{"compound": "ScGaN2", "space_group": "P3m1", "method": "DFT-PBEsol", "cell volume V [Å³]": 51.15, "number of formula units Z": 1, "volume per atom [Å³]": 12.79}
{"compound": "ordered K1.5Na0.5TeO4", "space_group": "P-3m1, trigonal", "method": "DFT (r2SCAN)", "unit cell volume [Å³]": 242.8, "number of atoms in the cell": 14}